Calculated properties

DFT-r2SCAN gives SnPr3 in Pm-3m an occupation n_5d per Pr atom of 2.3, a Pr 5d-band center vs. E_F (occupied states) of -1.23 eV, an occupation n_5s per Sn atom of 1.4, a Sn 5s-band center vs. E_F (occupied states) of -7.29 eV, an occupation n_5p per Sn atom of 2.9 and a Sn 5p-band center vs. E_F (occupied states) of -2.05 eV.
DFT-r2SCAN gives Ta3LaO9 in P21/m an occupation n_2p per O atom of 4.9 and a VBM-referenced center of mass of the occupied O 2p partial DOS of -2.13 eV.
DFT-r2SCAN gives MgRh3Al2 in P4/mmm an occupation n_4d per Rh atom of 8.6, a Rh 4d-band center vs. E_F (occupied states) of -2.66 eV, an occupation n_3p per Al atom of 2.1 and an Al 3p-band center vs. E_F (occupied states) of -4.06 eV.
DFT-r2SCAN predicts that Zn5PdCa2 in Cmcm has an occupation n_4d per Pd atom of 9.7, a Pd 4d-band center vs. E_F (occupied states) of -2.84 eV, an occupation n_3d per Zn atom of 10 and a Zn 3d-band center vs. E_F (occupied states) of -7.47 eV.
DFT-r2SCAN gives TiYGe4 in Amm2 an occupation n_4p per Ge atom of 2.8 and a Ge 4p-band center vs. E_F (occupied states) of -3.33 eV.
DFT-r2SCAN gives Co2MoAl in P4/mmm an occupation n_3d per Co atom of 7.8, a Co 3d-band center vs. E_F (occupied states) of -2.54 eV, an occupation n_4d per Mo atom of 5.3, a Mo 4d-band center vs. E_F (occupied states) of -2.97 eV, an occupation n_3p per Al atom of 2.5 and an Al 3p-band center vs. E_F (occupied states) of -4.38 eV.
DFT-r2SCAN predicts that TaHfB4 in P6/mmm has an occupation n_5d per Hf atom of 3.1, a Hf 5d-band center vs. E_F (occupied states) of -4.81 eV, an occupation n_5d per Ta atom of 3.9, a Ta 5d-band center vs. E_F (occupied states) of -4.97 eV, an occupation n_2p per B atom of 2.5 and a B 2p-band center vs. E_F (occupied states) of -6.30 eV.
DFT-r2SCAN predicts that GaScYGe in Amm2 has an occupation n_4p per Ga atom of 2.4, a Ga 4p-band center vs. E_F (occupied states) of -2.37 eV, an occupation n_4s per Ge atom of 1.3, a Ge 4s-band center vs. E_F (occupied states) of -8.71 eV, an occupation n_4p per Ge atom of 3.1 and a Ge 4p-band center vs. E_F (occupied states) of -2.66 eV.